Computed values

At the r2SCAN+rVV10 level, RbOs2O8 [P-1] shows an osmium site moment of 0.16 μB.

At the r2SCAN+rVV10 level, CsScSiS₄ [P2₁/m] shows a CBM effective mass of 1.60 m_0.

According to r²SCAN, Co₃Si₄ [Pnma] has a heat of formation of -0.4 eV per atom.

At the r2SCAN+U level, CuFeGa4O8 [P-1] shows a net spin moment of 0.0 μB/atom.

According to r²SCAN, EuAl2 [Fd-3m] has a perceptual lightness L* of 79, a CIE a* of 1, a b* of -2 and a CIELAB chroma C* of 2.

According to HSE06+D3(BJ), HgGaI₄ [P1̄] has a bulk modulus of 13 GPa.

At the r²SCAN level, Ga₃VO₇ [R3m] shows a theoretical density of 4.73 g/cm3, an energy above the convex hull of competing phases of 22 meV per atom and an E_coh per atom of 5.21 eV per atom.

According to r2SCAN with HSE06 band edges, a N antisite on the Ge site in MgGeN₂ (magnesium germanium nitride) [I4̄2d] has a zero-phonon transition energy for hole capture by the q = 0 defect of 2.20 eV, a lattice relaxation energy for hole capture by the 0 charge state of 0.70 eV, an avg. phonon energy (h⁺ capture at q = 0) of 56 meV, a Huang–Rhys factor (lower bound) for hole capture in the 0 charge state of 12.5, a classical barrier for nonradiative hole capture in charge state 0 of 0.81 eV and an emission peak energy for radiative hole capture in charge state 0 of 1.50 eV.

At the r²SCAN level, Cs₂YbF₅ [C2/m] shows a net spin moment of 0.1 μB/atom.

According to r²SCAN, CaHf(AsO₄)₂ [I4̄m2] (600 K) has a median mean free path of heat carriers of 16 nm, a κ-weighted median phonon speed of 3.2 km/s and a median τ of heat-carrying phonons of 4.4 ps.

According to r2SCAN+rVV10, Cs₃BiPu₂Te₆ [C2/m] has an energy above hull (E_hull) of 4 meV per atom, an E_coh per atom of 3.50 eV per atom, a theoretical density of 6.31 g/cm3 and a SOC-corrected formation energy of -1.182 eV per atom.

At the LDA level, MgLaCu₂ [Fm3̄m] (+3.6% equibiaxial strain in (111)) shows a calculated E_g of 0.0 eV.

At the r²SCAN level, PbGa₂Te₄ [Cccm] shows a lowest Γ-point phonon frequency excluding acoustic modes (imaginary reported as negative) of -25.00 cm^-1.

According to PBEsol, HfMoCN [P31m] has a calculated E_g of 0.0 eV.

At the r²SCAN level, ScFeAl5 [P4/mmm] shows a slope of ln(magnetic moment) vs. ln(volume) of 2.20 and a bulk modulus −V(∂P/∂V) of 97.2 GPa.

At the r²SCAN level, V4Mo4Cr [I4/mmm] shows an ω_p of 6.01 eV, a v_F,rms of 5.45 ×10⁵ m/s, a resistivity–mean free path product (ρλ) of 7.97 ×10⁻¹⁶ Ω m², a minimum plasma frequency of 5.48 eV, a maximum plasma frequency of 6.95 eV and a ρλ product along the best axis of 6.26 ×10⁻¹⁶ Ω m².